Computed values

Formula  Symmetry  Functional  Result
GaPt6Ta  Amm2  MACE-MPA-0 (machine-learned potential)  unit cell volume 748.6 Å³; number of formula units Z 6
Al2B2N3P  P3m1  GGA-PBEsol  unit cell volume (Z = 1) 78.49 Å³
AuCa3Sn2  P4/mmm  r2SCAN+SOC  unit cell volume 158.4 Å³; number of formula units Z 1
CoF6Pt  P-31c  r²SCAN  unit cell volume 189.7 Å³; number of atoms in the cell 16
CsCl-type thallium monoiodide  -  GGA-PBEsol  unit cell volume 70.72 Å³; number of formula units Z 1
Sc2Y2As2BiSb  Pm  PET-OMat-S (machine-learned potential)  unit cell volume 204.1 Å³; number of formula units Z 1
Ga8S3Se5  P3m1  MACE-MPA-0+D3(BJ) (machine-learned potential)  unit cell volume 381.7 Å³; number of formula units Z 1
SSi2  P6_3/mmc  HSE06+D3  unit cell volume 128.0 Å³; number of formula units Z 2
MgNi15Ge4  P4/mmm  r²SCAN  unit cell volume (20 atoms) 223.2 Å³
B2CaCo3  P6/mmm  r²SCAN  unit cell volume (6 atoms) 63.36 Å³; volume per atom 10.56 Å³
AlRbSe2  C2/c  r2SCAN+rVV10  unit cell volume (16 atoms) 492.0 Å³
CaCl3In  R3m  HSE  unit cell volume (hexagonal axes) 484.4 Å³; number of formula units Z 3
LiSrAl3N4  P-1  rVV10  unit cell volume 425.5 Å³; number of atoms in the cell 36
SrAl2O4  Fd-3m  MACE-MPA-0 (machine-learned potential)  unit cell volume (Z = 8) 667.4 Å³
Li2SrTe2  P-3m1  r2SCAN+rVV10  unit cell volume 142.6 Å³; number of formula units Z 1; volume per atom 28.51 Å³
Sr(OH)2·H2O  Pmc2_1  r2SCAN+rVV10  unit cell volume 146.7 Å³; number of formula units Z 2; volume per atom 9.170 Å³
Mg2Si  Pnma  GGA-PBE  unit cell volume (12 atoms) 237.7 Å³
Tl3BiSe4  I4/mmm  r2SCAN+SOC  unit cell volume (Z = 2) 448.7 Å³
ordered Ba0.5Sr0.5HfO3  P4/mmm  GGA-PBE  unit cell volume (10 atoms) 145.9 Å³
CdI4Na2  I-42m  PET-OMat-S (machine-learned potential)  unit cell volume (Z = 2) 695.1 Å³
RhV2W  P4/mmm  HSE  unit cell volume (4 atoms) 55.45 Å³
C6H10FNO4  P-1  r2SCAN+rVV10  unit cell volume (Z = 2) 377.1 Å³
niobium gallium carbide MAX phase  P6_3/mmc  vdW-DF2  unit cell volume 123.9 Å³; number of formula units Z 2
Bi4BrO4P  C2/m  GGA-PBE  unit cell volume 398.8 Å³; number of atoms in the cell 20; volume per atom 19.94 Å³